Compound, Symmetry, Method, Result
rock-salt YN, Fm-3m, SG4, unit cell volume (8 atoms) 114.2 Å³; volume per atom 14.28 Å³
BeZn4SSe4, R3m, MACE-MPA-0 (machine-learned potential), "unit cell volume (hexagonal axes, 30 atoms) 653.7 Å³"
ordered GaP0.5Sb0.5, Cm, PET-MAD-S 1.6 (machine-learned potential), unit cell volume (24 atoms) 582.6 Å³; volume per atom 24.27 Å³
CuGaSSe, P3m1, PBE+D3(BJ), unit cell volume (Z = 2) 169.7 Å³
FeNi3, Cmmm, r2SCAN, unit cell volume (Z = 2) 86.88 Å³; volume per atom 10.86 Å³
Y2AgCu, P4/mmm, LDA, unit cell volume (4 atoms) 83.55 Å³; volume per atom 20.89 Å³
AgCuAl6, Fm-3m, SCAN, unit cell volume 494.9 Å³; number of atoms in the cell 32
AgTi2VSe6, P312, r2SCAN+rVV10, unit cell volume (10 atoms) 216.9 Å³; volume per atom 21.69 Å³
Nb2Ge, I4/mcm, r2SCAN, unit cell volume (12 atoms) 204.4 Å³
TiMnAl2, Cmcm, r2SCAN, unit cell volume 251.2 Å³; number of formula units Z 4
BeCdSnO4, I-4, r2SCAN, unit cell volume (Z = 2) 188.2 Å³
AcS, Fm-3m, r2SCAN+rVV10, unit cell volume (8 atoms) 224.2 Å³